Task: estimate the r2SCAN+rVV10 shifted to the HSE06 gap result for GaS [P-6m2].
Answer: theoretical onset–gap separation (E_onset − E_gap) 0.52 eV, energy at which direct absorption first reaches 10 per micrometre 3.99 eV, α_direct at λ = 589 nm 0.00 per μm and ideal solar conversion efficiency of a 0.5 micron thick PV cell without phonon-assisted absorption 4.6 %

Task: estimate the r2SCAN+rVV10 shifted to the HSE06 gap result for Rb3CeU2Se6 [No. 12].
Answer: theoretical onset–gap separation (E_onset − E_gap) 0.00 eV, energy at which direct absorption first reaches 10 per micrometre 1.29 eV, α_direct at λ = 589 nm 9.4 per μm and ideal solar conversion efficiency of a 0.5 micron thick PV cell without phonon-assisted absorption 31.4 %

Q: What does r2SCAN+rVV10 shifted to the HSE06 gap give for PdRuBr6 [C2/m]?
A: The theoretical onset–gap separation (E_onset − E_gap) is 0.08 eV, the energy at which direct absorption first reaches 10 per micrometre is 1.87 eV, the α_direct at λ = 589 nm is 19 per μm and the ideal solar conversion efficiency of a 0.5 micron thick PV cell without phonon-assisted absorption is 29.3 %.

Q: What does r2SCAN shifted to the HSE06 gap give for MgGeSe2 [No. 164]?
A: The theoretical onset–gap separation (E_onset − E_gap) is 0.38 eV, the energy at which direct absorption first reaches 10 per micrometre is 2.40 eV, the α_direct at λ = 589 nm is 7.8 per μm and the ideal solar conversion efficiency of a 0.5 micron thick PV cell without phonon-assisted absorption is 24.3 %.

Q: What does r2SCAN shifted to the HSE06 gap give for Cu5PSe4Cl2 [No. 38]?
A: The theoretical onset–gap separation (E_onset − E_gap) is 0.08 eV, the energy at which direct absorption first reaches 10 per micrometre is 2.25 eV, the α_direct at λ = 589 nm is 5.1 per μm and the ideal solar conversion efficiency of a 0.5 micron thick PV cell without phonon-assisted absorption is 23.6 %.

Task: estimate the r2SCAN shifted to the HSE06 gap result for Dy2GeTaN5 [Cmc21] (remark: 4f levels left out).
Answer: theoretical onset–gap separation (E_onset − E_gap) 0.52 eV, energy at which direct absorption first reaches 10 per micrometre 2.71 eV, α_direct at λ = 589 nm 4.8 per μm and ideal solar conversion efficiency of a 0.5 micron thick PV cell without phonon-assisted absorption 19.9 %

Task: estimate the r2SCAN shifted to the HSE06 gap result for Mg2SbH [No. 11].
Answer: theoretical onset–gap separation (E_onset − E_gap) 0.42 eV, energy at which direct absorption first reaches 10 per micrometre 3.10 eV, α_direct at λ = 589 nm 0.00 per μm and ideal solar conversion efficiency of a 0.5 micron thick PV cell without phonon-assisted absorption 8.7 %

Q: What does r2SCAN shifted to the HSE06 gap give for Nb2Ir2InSb [I-42d]?
A: The theoretical onset–gap separation (E_onset − E_gap) is 0.43 eV, the energy at which direct absorption first reaches 10 per micrometre is 1.93 eV, the α_direct at λ = 589 nm is 19 per μm and the ideal solar conversion efficiency of a 0.5 micron thick PV cell without phonon-assisted absorption is 23.5 %.